Task: estimate the BEEF-vdW result for B12SiC (R3m, No. 160).
Answer: unit cell volume (hexagonal axes) 338.2 Å³ and number of atoms in the cell 42

Q: What does PET-MAD-S 1.6 (machine-learned potential) give for Sc2Ag3 (I4/mmm)?
A: The cell volume (10 atoms) is 192.3 Å³.

Q: What does HSE give for MgSiO3 (Pbcn, No. 60)?
A: The unit cell volume (Z = 8) is 432.4 Å³ and the volume per atom is 10.81 Å³.

Q: What does PET-OMat-S+D3(BJ) (machine-learned potential) give for InAl2S3 (C2/m)?
A: The conventional cell volume is 559.1 Å³, the number of atoms in the cell is 24 and the volume per atom is 23.30 Å³.

Q: What does r²SCAN give for Ni3Pb2Bi2 (R-3m, No. 166)?
A: The unit cell volume (hexagonal axes, Z = 3) is 484.7 Å³.

Q: What does r²SCAN give for TiNi6Cu (P4/mmm, No. 123)?
A: The cell volume V (8 atoms) is 88.48 Å³.

Task: estimate the GGA-PBE result for trigonal IrTe2.
Answer: volume of the unit cell (Z = 1) 75.39 Å³ and volume per atom 25.13 Å³

Q: What does r²SCAN give for Cs2KCoH6 (Fm-3m, No. 225)?
A: The unit cell volume is 649.0 Å³ and the number of formula units Z is 4.

Task: estimate the r²SCAN result for CsPt6P2 (I4/mmm).
Answer: conventional cell volume 349.9 Å³, number of atoms in the cell 18 and volume per atom 19.44 Å³

Q: What does r2SCAN+rVV10 give for TlMnScTe3 (Cmcm, No. 63)?
A: The cell volume (24 atoms) is 712.8 Å³ and the volume per atom is 29.70 Å³.

Task: estimate the r²SCAN result for LiBC (P63/mmc).
Answer: conventional cell volume 45.50 Å³ and number of atoms in the cell 6

Q: What does r²SCAN give for AgAu5Si (P4/mmm)?
A: The unit cell volume (7 atoms) is 122.9 Å³.

Task: estimate the r2SCAN+U result for Co3Pa(BO3)4 (C2, No. 5).
Answer: unit cell volume (Z = 2) 403.2 Å³ and volume per atom 10.08 Å³

Q: What does r²SCAN give for LiGdOS (P4/nmm, No. 129)?
A: The unit-cell volume (8 atoms) is 128.2 Å³.

Task: estimate the revPBE0 result for ordered Rb0.5K0.5Cl (Fm-3m, No. 225).
Answer: volume of the conventional unit cell 503.1 Å³ and number of atoms in the cell 16

Q: What does r²SCAN give for IrPtGa3 (Pnc2, No. 30)?
A: The cell volume V is 629.2 Å³ and the number of formula units Z is 8.

Task: estimate the r²SCAN result for VCo7 (P-6m2, No. 187).
Answer: unit cell volume (8 atoms) 86.80 Å³

Q: What does GGA-PBEsol give for Sn2SbAs (P4/mmm)?
A: The unit cell volume (4 atoms) is 103.5 Å³.

Q: What does r²SCAN give for YRhZn4 (F-43m)?
A: The conventional cell volume (Z = 4) is 371.6 Å³.

Q: What does PET-MAD-S 1.6+D3(BJ) (machine-learned potential) give for YAlN2 (R-3m)?
A: The unit-cell volume (hexagonal axes) is 135.0 Å³, the number of atoms in the cell is 12 and the volume per atom is 11.25 Å³.

Q: What does rev-vdW-DF2 give for Ge3SiO8 (C2/m)?
A: The unit cell volume is 219.2 Å³ and the number of formula units Z is 2.

Task: estimate the PET-OMat (a learned potential that was trained on PBE), at its own relaxed structure and not DFT's result for ZrPd (Cmcm).
Answer: cell volume V (8 atoms) 152.5 Å³

Q: What does PET-OMat-S (machine-learned potential) give for MnP-type NiGe?
A: The unit-cell volume (Z = 4) is 109.1 Å³.

Q: What does optB88-vdW give for SrGe2S3 (P-3m1, No. 164)?
A: The unit cell volume (Z = 1) is 138.9 Å³.